First-principles data

Mo$_3$PdSe$_8$ (molybdenum palladium selenide) in R$\bar{3}$ by DFT (r2SCAN) (remark: another spin order may be lower) -> total spin moment 4.04 μB/formula unit
TiTaO$_4$ (titanium tantalum oxide) in R$\bar{3}$m by r2SCAN+rVV10 (remark: another spin order may be lower) -> total spin moment 1.00 μB per formula unit
GdScTa$_2$B$_6$ (gadolinium scandium tantalum boride) in Pm by DFT (r2SCAN) -> net magnetic moment per formula unit 0.00 μB
BiVSiO$_6$ in P2$_1$/c by r2SCAN+rVV10 -> total magnetic moment per formula unit 0.00 μB
TiNbAs$_2$ (titanium niobium arsenide) in P$\bar{3}$m1 by DFT (r2SCAN) -> net magnetic moment 0.00 μB per formula unit
Y$_6$GaSi$_2$ (yttrium gallium silicide) in Immm by DFT (r2SCAN) -> net magnetic moment 0.00 μB/formula unit
hexagonal iron(II) selenide by DFT (r2SCAN) (remark: other calculations of this phase find no net moment) -> net magnetic moment 3.04 μB per formula unit
MnCu3Te2Se2 in Cmm2 by DFT (r2SCAN) (remark: another spin order may be lower) -> magnetic moment per formula unit 2.26 μB
Hf3MoZr2C2N4 in Amm2 by hybrid DFT (HSE06) (remark: another spin order may be lower) -> magnetic moment 1.42 μB/formula unit
RbMg$_2$Se$_2$Br in Pmc2$_1$ by r2SCANh -> net moment 0.00 μB per formula unit
EuMoB$_2$ (europium molybdenum boride) in Imma by PBE+U (remark: another spin order may be lower) -> net moment 6.99 μB/formula unit
Hg$_2$W$_2$O$_7$ (mercury tungsten oxide) in P2/c by DFT (r2SCAN) -> total magnetic moment 0.00 μB per formula unit
BaSn2Cl6 in C2/m by optB86b-vdW -> total magnetic moment per formula unit 0.00 μB
inverse perovskite Sc$_3$AlN by DFT (r2SCAN) -> magnetic moment 0.00 μB per formula unit
Mn$_3$SnC (manganese tin carbide) in Pm$\bar{3}$m by DFT-PBEsol (remark: other calculations of this phase find no net moment) -> magnetic moment 3.27 μB/formula unit
KMoOCl$_4$ in P4 by r2SCAN+U+rVV10 -> magnetic moment per formula unit 0.00 μB